Computed values

r2SCAN predicts that Cs2PbS2O8 (R-3m, No. 166) has an average electron effective mass of 1.20 m_0. PBE0 predicts that carbon replacing oxygen paired with tungsten replacing indium (C_O–W_In) in c-In2O3 (remark: C_O–W_In(+5) has rearranged away from the named sites; the host may rearrange around C_O–W_In(+5); C_O–W_In(+5) may not be converged; a level of C_O–W_In may be missing) has a pair binding energy (> 0 is attractive) for C_O•• + W_In••• → (C_O–W_In)••••• of -1.59 eV. HSE06 predicts that CaPb4Se5 (I4/m) has an enthalpy of formation of -0.92 eV/atom. r2SCAN with HSE06 band edges predicts that titanium monosilicide in contact with germanium(110) has an n-type barrier height of 0.53 eV and a p-type barrier height of 0.12 eV. r2SCAN shifted to the HSE06 gap gives Ca3HgF8 (Pm-3m, No. 221) a threshold energy for direct absorption of 10 per micrometer of 6.73 eV, an absorption coefficient at 589 nm from direct transitions of 0.00 per μm and a photovoltaic efficiency limit of a 0.5 μm film from direct optical transitions of 0.0 %. r2SCAN gives La2SnSe (I4_1/amd, No. 141) a V/N of 32.4 Å³ per atom. r2SCAN predicts that CdSiP2 (I-42d) has an enthalpy of formation of -0.29 eV/atom. Experimentally, it has a formation enthalpy of -108.8 kJ/mol. r2SCAN predicts that MgZn3Te4 (I-42m) has an EPC constant λ at a p-type doping level of 0.1 holes/atom (r2SCAN) of 0.32, a r2SCAN ω_ln for hole doping of 0.1 per atom of 8.9 meV, an anisotropic T_c at a doping of 0.1 holes per atom (r2SCAN) of 0.0 K and a superconducting T_c at 0.1 holes/atom (r2SCAN) of 0.0 K. r2SCAN gives ZrNb5 (Cmmm, No. 65) a product of resistivity and electron mean free path along the least favourable axis of 8.50 ×10⁻¹⁶ Ω m². r2SCAN gives Ti6RhAs2 (P-62m, No. 189) a mean Ti Bader volume of 12.0 Å³, a mean Rh Bader volume of 24.9 Å³ and a mean As Bader volume of 23.7 Å³. r2SCAN+U gives NaCeTi2O6 (Pmn2_1, No. 31) a V/N of 11.4 Å³ per atom. r2SCAN predicts that a (211)-oriented Ca3Pb2Ga2SiO12 surface (I4_1/acd, No. 142) (remark: may be polar) has a surface energy γ of 1.52 J m-2. r2SCAN+rVV10 gives cubic MgPd(100) on a tetragonal Ba2OTe(001) substrate, lattice match 2 a shortest distance across the interface of 2.73 angstrom and an interfacial dipole of 2.26 eV. r2SCAN gives Ta3GaC (Cmcm, No. 63) a mass density of 14.24 g/cm^3, a decomposition energy (negative if stable) of 5 meV per atom, a cohesive energy (E_coh) of 7.38 eV/atom and a DOS(E_F) of 0.38 per eV per atom. r2SCAN with HSE06 band edges predicts that Ru2Si in contact with silicon(111), with Au segregation (remark: this method failed its lab check) has an n-type barrier height of 0.72 eV and a p-type barrier height of 0.40 eV. r2SCAN predicts that Bi5Os2O12 (C2/m, No. 12) has a magnetic moment per atom of 0.00 Bohr magnetons per atom. PBEsol gives In3AlAs2P2 (P3m1) a lowest zone-center optical phonon frequency (negative if imaginary) of 40.04 cm^-1. r2SCAN gives Nb12WAl3 (Pmmm, No. 47) a DOS(E_F) (with SOC) of 0.95 per eV per atom and a cohesive energy with SOC of 6.10 eV/atom. r2SCAN gives Ti2PdZn8 (C2/m, No. 12) a magnetic moment per atom of 0.00 Bohr magnetons per atom. r2SCAN predicts that Sc4Cr2Si3C3 (C2/c, No. 15) has a magnetic moment per atom of 0.00 Bohr magnetons per atom. r2SCAN gives Y2ScZr (Amm2, No. 38) a product of resistivity and electron mean free path along the least favourable axis of 58.6 ×10⁻¹⁶ Ω m². r2SCAN gives a (001)-oriented NbAs surface (I4_1md, No. 109) (As-terminated, with Nb beneath and, on the other side, Nb-terminated, with As beneath) an average surface energy of the two slab faces of 2.12 J m-2 and an average isotropic surface stress (positive = tensile) of 1.2 N/m. r2SCAN+U shifted to the HSE06 gap predicts that CsBa2Mn2F11 (I4/mmm) has a refractive index at 589 nm (E ⊥ c) of 1.54 and a real part of the refractive index for E ∥ c at 589 nm of 1.49. r2SCAN gives Ta2O5 (Pmma) a per-atom electron population of the occupied Ta(5d) states of 2.3, a barycentre of the filled part of the Ta 5d band referenced to the valence band edge E_v of -4.23 eV, a per-atom electron population of the occupied O(2p) states of 4.9 and a barycentre of the filled part of the O 2p band referenced to the valence band edge E_v of -2.89 eV. r2SCAN gives CoPTe (Pca21) an average electron effective mass of 1.30 m_0. HSE06 gives Ca3BSbO3 (P63/mmc) a calculated E_g of 2.90 eV. r2SCAN gives Ca2Ir2Zn (C2/c, No. 15) a saturation magnetic polarisation J_s of 0.068 T and a spin polarization at E_F of 5 %. HSE06 with spin–orbit coupling gives conduction-band electrons in InNbO4 (C2/m, No. 12) a thermopower S with 1e+18 carriers/cm³ at 600 K of -773 μV K⁻¹, a thermopower S with 1e+19 carriers/cm³ at 600 K of -574 μV K⁻¹, a thermopower S with 1e+20 carriers/cm³ at 600 K of -376 μV K⁻¹ and a thermopower S with 1e+21 carriers/cm³ at 600 K of -178 μV K⁻¹. r2SCAN gives Ce2PaO6 (P-3m1, No. 164) a luminous transmittance of a 10 nm thick film of 92 %, a hyperbolic spectral bandwidth Δ(ħω) of 0.00 eV and an average interband dielectric loss factor ε″ over the 800–2500 nm band of 0.62. r2SCAN shifted to the HSE06 gap gives Ca3UP4 (P2/c, No. 13) a refractive index in the long-wavelength limit of 3.26, an ε_∞ of 10.6, a refractive index at 589 nm of 4.02, a long-wavelength birefringence of 0.258, a birefringence at 589 nm of 1.283 and a threshold energy for direct absorption of 1 per micrometer of 1.70 eV. SevenNet-0 (machine-learned potential) gives Ca2Cu (I4/mmm, No. 139) an isotropic shear modulus μ (Hill approximation) of 14.36 GPa, an aggregate Young's modulus Y (VRH) of 37.34 GPa, an elastic modulus C11 of 54.61 GPa, an elastic modulus C12 of 21.19 GPa, an elastic modulus C13 of 21.54 GPa and an elastic modulus C33 of 44.42 GPa. HSE06 gives barium replacing cesium (Ba_Cs) in CsAgHfTe3 (P2_1/m, No. 11) a charge-state transition level (+/0) referenced to the VBM of 0.73 eV and a donor ionization energy (+/0) of 0.05 eV.